Simulation summary

When KNaPuSe3 [P21/m, no. 11] is calculated with r²SCAN+rVV10, the nearest neighbours (Pu–Se) is 2.70 Å, the nearest neighbours (Na–Se) is 2.95 Å and the nearest neighbours (K–Se) is 3.19 Å.
We ran r²SCAN+rVV10 with HSE06 band edges on the Ba vacancy in BaSb2Se4 [P21/c, no. 14] (lattice site 4e (0.16, 0.19, 0.11), growth environment where the defect forms most readily) and found that its formation energy with Fermi level at valence band top (charge +2) is 0.93 eV, its formation energy with Fermi level at valence band top (charge +1) is 1.84 eV, its formation energy with Fermi level at valence band top (charge 0) is 1.04 eV and its formation energy with Fermi level at valence band top (charge -2) is 1.82 eV.
When Zn2InSb2 [I4/mmm, no. 139] is calculated with r²SCAN+rVV10, the unscreened plasma energy of free electrons is 5.46 eV, the least unscreened plasma energy over polarisations is 3.98 eV, the lowest plasmon is 13.38 eV, the sunlight absorbed by an opaque piece is 41 %, the daylight through a 10 nm film is 22 % and the width of hyperbolic range is 0.04 eV.
When Sr2Ca4Te3Se3 [C2/m] is calculated with DFT (PBEsol), the hole mass (harmonic mean over directions) is 0.355 m_e, the shear modulus (Hill average) is 27.32 GPa, the Young's modulus (Hill average) is 67.66 GPa, the highest zone-centre vibration of the computed cell is 222.8 cm⁻¹, the energy of mixing from SrCa2Te3 and SrCa2Se3 in the Immm structure is 22.89 meV/atom and the Poisson's ratio (Hill average) is 0.238.